r²SCAN+rVV10 predicts that ZnScTe (R-3m) has a Zn 3d orbital occupancy per atom of 9.9, a band center ε_3d − EF of occupied Zn states of -7.79 eV, a Sc 3d orbital occupancy per atom of 2.0, a band center ε_3d − EF of occupied Sc states of -2.56 eV, a Te 5s orbital occupancy per atom of 1.8 and a band center ε_5s − EF of occupied Te states of -11.70 eV.

r²SCAN predicts that FeOZr3 (Pm-3m, no. 221) (remark: not the ground state) has a lowest optical-branch frequency at the BZ center (negative for an imaginary mode) of 130.2 1/cm.

HSE06 predicts that Mg on In's site in AgMg2InTe4 (I-42m) has a (0/1−) acceptor level above the valence band of 0.15 eV and a (0/1−) acceptor level below the conduction band of 1.91 eV.

r²SCAN+U gives O15SrV10 (Cmce, no. 64) a ΔE_hull of 0.0 meV atom⁻¹ and a theoretical density of 5.00 g/cm3.

HSE06 gives the neutral V_Sc defect in CrO8SbSc2 (Cmmm, no. 65) (24-atom cell) (remark: doubtful) a theoretical maximum gap around the Fermi energy of 0.821 eV.

r²SCAN predicts that Ga2PdPt (P21, no. 4) has a σ_abs/V for a small spherical nanoparticle in water at λ = 400–700 nm of 12 μm²/μm³ and a σ_abs/V for a small spherical nanoparticle in water at λ = 700–1350 nm of 4.8 μm²/μm³.

HSE06 + spin-orbit coupling gives holes in NbO5V (Pnma, no. 62) a Seebeck coefficient S at room temperature and doping concentration 1e+18 cm⁻³ of 673 uV/K, a Seebeck coefficient S at room temperature and doping concentration 1e+19 cm⁻³ of 474 uV/K, a Seebeck coefficient S at room temperature and doping concentration 1e+20 cm⁻³ of 278 uV/K and a Seebeck coefficient S at room temperature and doping concentration 1e+21 cm⁻³ of 100 uV/K.

r²SCAN predicts that CrMo2Rh9 (P4/mmm, no. 123) has a Vzz at the Mo nucleus of 0.56 ×10²¹ V/m², a (Vxx − Vyy)/Vzz at the Mo site of 0.00, a Mo quadrupolar coupling magnitude of 0.297 MHz, a highest NQR transition frequency for Mo of 0.089 MHz, a Vzz at the Cr nucleus of 0.43 ×10²¹ V/m² and a (Vxx − Vyy)/Vzz at the Cr site of 0.00.

r²SCAN+rVV10 predicts that Fm-3m Pb(110) on R-3m KYS2(10-14) has a shortest film–substrate distance of 2.89 Å and an interfacial dipole shift of 0.597 eV.

r²SCAN+U gives Bi3FeMo2O12 (C2/c) a theoretical bandgap energy of 2.74 eV.

r²SCAN gives CsCu2H3 (Cmcm, no. 63) an average QTAIM atomic volume of Cs of 41.0 Å³, an average QTAIM atomic volume of Cu of 16.5 Å³ and an average QTAIM atomic volume of H of 9.9 Å³.

r²SCAN + spin-orbit coupling gives holes in NdOPZn (R-3m, no. 166) a maximum power factor per unit relaxation time (PF/τ) at room temperature of 9.7 ×10¹⁰ W/(m K² s), a maximum power factor per unit relaxation time (PF/τ) at 600 K of 21 ×10¹⁰ W/(m K² s) and a maximum power factor per unit relaxation time (PF/τ) at 900 K of 30 ×10¹⁰ W/(m K² s).